Calculated properties

According to OFR2, Na₃NbS₂Se₂ in Fmm2 has an effective mass of electrons of 1.57 m₀.
At the rVV10 level, WTlOBr₄ in C2/m ((100) in-plane biaxial strain of -0.8%) shows a minimum optical phonon frequency ω_min at the Γ point (imaginary modes negative) of 35.91 cm-1.
According to r2SCAN meta-GGA, SnPO4 in P21/c has a magnetic moment per atom of 0.00 μB/atom.
At the r2SCAN meta-GGA level, Na₂Ca₃BiO₆ in C2/m shows an unsigned quadrupole coupling constant (QCC) of Bi of 68.8 MHz and a max. NQR freq. (Bi) of 11.1 MHz.
According to HSE06 hybrid DFT, substitutional fluorine on the oxygen site in Zn₂BiSbO₆ in R-3 (1 in every 18 substituted) has an energy of substitution of 0.33 eV.
According to r2SCAN meta-GGA, Hf₂RhZn in P4/mmm has a DOS at the Fermi level of 0.52 per eV per atom.
At the r2SCAN meta-GGA level, Sc₂BiAs in P6₃/mmc shows an incompressibility of 77 GPa.
According to HSE06 + SOC, AgBiOS in P4/nmm has an undoped Seebeck coefficient at 600 K in the density-of-states scattering model of -903 uV/K and an undoped Seebeck coefficient at 900 K in the density-of-states scattering model of -604 uV/K.